DFT results

orthorhombic Si$_4$C in No. 44, neutral interstitial Cu (Cu$_\text{i}$), 30-atom cell, C-rich / MACE-MPA-0 (machine-learned potential) (remark: doubtful: it relaxed to a cell whose proportions differ from the given one's by over 8%) / defect formation enthalpy ΔH$_f$: 1.63 eV
MnAgZn in P4/nmm, neutral Mn-on-Zn antisite, 24-atom cell, from the pure elements / PET-OMat-S (machine-learned potential) / defect formation enthalpy ΔH$_f$: 0.58 eV
NaLi2BiBr6 in R3, neutral Bi-on-Li antisite (site 1 of 2), 40-atom cell, from the pure elements / MACE-MPA-0 (machine-learned potential) / defect formation enthalpy ΔH$_f$: 3.67 eV
tetragonal AlZn$_2$AgTe$_4$ in No. 121, neutral Ag vacancy (V$_\text{Ag}$), Ag-rich / r2SCAN+rVV10 / defect formation enthalpy ΔH$_f$: 0.70 eV
monoclinic Ge$_3$Sb$_2$SeTe$_5$ in No. 8, neutral interstitial Cu (Cu$_\text{i}$), 33-atom cell, from the pure elements / vdW-DF-cx (remark: doubtful: it includes the strain energy of another functional's geometry) / defect formation enthalpy ΔH$_f$: 1.54 eV
monoclinic GaIn$_7$P$_6$As$_2$ in No. 6, neutral As-on-P antisite defect (As$_\text{P}$) (site 1 of 6), 32-atom cell, from the pure elements / optB86b-vdW (remark: doubtful: it includes the strain energy of another functional's geometry) / defect formation enthalpy ΔH$_f$: 0.14 eV
monoclinic WTi$_3$GeSi$_7$ in No. 3, neutral Si vacancy (V$_\text{Si}$) (site 6 of 7), 36-atom cell, from the pure elements / PET-OMat-S (machine-learned potential) / defect formation enthalpy ΔH$_f$: 1.97 eV
Fe3CoPtNi3 in Fmmm, neutral Pt vacancy, 32-atom cell, from the pure elements / HSE (remark: doubtful: it includes the strain energy of another functional's geometry) / defect formation enthalpy ΔH$_f$: 2.63 eV
trigonal Si$_{19}$C$_{20}$ in No. 157, neutral Si vacancy (V$_\text{Si}$), Si-rich / r²SCAN / defect formation enthalpy ΔH$_f$: 5.59 eV
Be2ZnTe3 in Cc, neutral Be vacancy (site 2 of 2), 36-atom cell, from the pure elements / r²SCAN / defect formation enthalpy ΔH$_f$: 2.39 eV
orthorhombic VAgRb$_2$Se$_4$ in No. 70, neutral Ag vacancy (Vac$_\text{Ag}$), Ag-rich / r2SCAN+rVV10 / defect formation enthalpy ΔH$_f$: 1.23 eV
orthorhombic PdPtTi in No. 62, neutral Pt vacancy (V$_\text{Pt}$), 24-atom cell, from the pure elements / GGA-PBEsol / defect formation enthalpy ΔH$_f$: 2.80 eV
monoclinic Ag$_7$Pd$_2$Ba$_3$ in No. 12, neutral Pd-on-Ag antisite defect (Pd$_\text{Ag}$) (6-fold site), 36-atom cell, from the pure elements / GGA-PBEsol / defect formation enthalpy ΔH$_f$: -0.66 eV
orthorhombic Ga$_5$In$_3$P$_8$ in No. 25, neutral In vacancy (V$_\text{In}$) (site 2 of 2), 32-atom cell, from the pure elements / WC (remark: doubtful: it includes the strain energy of another functional's geometry) / defect formation enthalpy ΔH$_f$: 3.37 eV
Ti5NbAl6 in Immm, neutral O interstitial, 36-atom cell, from the pure elements / SevenNet-0 (machine-learned potential) (remark: doubtful) / defect formation enthalpy ΔH$_f$: -3.58 eV
sulvanite Cu3VS4 in P-43m, neutral Cu vacancy, Cu-rich / r²SCAN / defect formation enthalpy ΔH$_f$: 1.29 eV
Rh2NiInB in P4/mmm, neutral In vacancy, 30-atom cell, from the pure elements / optB88-vdW (remark: doubtful: it includes the strain energy of another functional's geometry) / defect formation enthalpy ΔH$_f$: 3.51 eV
monoclinic NiMg$_{11}$Sr in No. 12, neutral Mg-on-Ni antisite defect (Mg$_\text{Ni}$), 52-atom cell, from the pure elements / r2SCAN+rVV10 (remark: doubtful: it includes the strain energy of another functional's geometry) / defect formation enthalpy ΔH$_f$: -0.11 eV
monoclinic In$_4$P$_6$N$_{12}$S in No. 8, neutral In vacancy (V$_\text{In}$), site 2a at 0 0 0, In-rich / r²SCAN / defect formation enthalpy ΔH$_f$: -1.17 eV
hexagonal Sc$_4$C$_2$SbP in No. 187, neutral Sb self-interstitial (Sb$_\text{i}$), 32-atom cell, from the pure elements / GGA-PBEsol / defect formation enthalpy ΔH$_f$: 1.13 eV
triclinic PVS$_4$ in No. 2, neutral S self-interstitial (S$_\text{i}$), 36-atom cell, from the pure elements / vdW-DF (remark: doubtful: it includes the strain energy of another functional's geometry) / defect formation enthalpy ΔH$_f$: 1.68 eV
tetragonal AlZr$_2$Sc in No. 123, neutral interstitial N (N$_\text{i}$), 32-atom cell, from the pure elements / PET-OMat-S (machine-learned potential) / defect formation enthalpy ΔH$_f$: -3.38 eV
SrGeTeO6 in P312, neutral O vacancy, O-rich / r²SCAN / defect formation enthalpy ΔH$_f$: 3.09 eV
orthorhombic MnCu$_2$GeS$_4$ in No. 31, neutral interstitial H (H$_\text{i}$), 32-atom cell, from the pure elements / HSE (remark: doubtful: it includes the strain energy of another functional's geometry) / defect formation enthalpy ΔH$_f$: 1.33 eV